Computed values

Experiment gives Al2O3 (phase not stated) a cohesive energy of 734.05 kcal/mol (enthalpy of atomisation at 298.15 K) and a density of 3.99 g/cm³ (theoretical density). When trigonal aluminum(III) oxide (P-31c, no. 163) is calculated with r2SCAN, the E_above_hull is 86 meV per atom, the cohesive energy of the solid is 6.36 eV/atom and the ρ is 3.78 g/cm3.
We ran r2SCAN+rVV10 on the (311) surface plane of cubic Sc2TcNi (Fm-3m, no. 225) (spin polarisation off) and found that its electron work function is 3.4 eV.
When hexagonal Sc6VTe2 (P-62m, no. 189) is calculated with r2SCAN, the d ln M/d ln V is 1.87 and the bulk modulus B is 63.2 GPa.
We ran r2SCAN+rVV10 on Hf3S5 (I41/a) and found that its ρ is 7.05 g/cm3, its formation energy with respect to competing phases is 11 meV per atom, its cohesive energy of the solid is 6.22 eV/atom and its DOS at the Fermi level is 0.39 per eV per atom.
When monoclinic Sr5P8 (C2/m, no. 12) (temperature: 600) is calculated with Boltzmann equation in the hybrid HSE06, the orientationally averaged κ_ph at T = 600 K from the BTE with HSE06 force constants is 1.09 W/(m·K), the lowest principal lattice thermal conductivity (LTC) at 600 K from an HSE06 phonon BTE calculation is 1.04 W/(m·K), the ratio of largest to smallest principal lattice thermal conductivity at 600 K from the phonon Boltzmann equation at the HSE06 level is 1.13, the average phonon linewidth-to-frequency ratio at 600 K from the Boltzmann transport equation with HSE06 is 4.73 % and the relative weight of the Wigner coherence term in κ_lat at 600 K (BTE with the HSE06 hybrid functional) is 17.63 %.
We ran r2SCAN on rhombohedral CaFe12B6 (R-3m, no. 166) and found that its shortest Fe–B bond length is 2.06 angstrom and its shortest Ca–B bond length is 3.05 angstrom.
When Y3Au3Al8 (C2/m) is calculated with r2SCAN, the elastic shear modulus is 49.2 GPa, the elastic modulus is 127 GPa, the Poisson's ratio ν is 0.29, the ρ is 6.70 g/cm3, the bulk modulus B is 98.0 GPa and the A^U is 0.66.
When tetragonal LaTa2Ge2 (I4/mmm, no. 139) is calculated with r2SCAN, the volume is 21 Å³ per atom.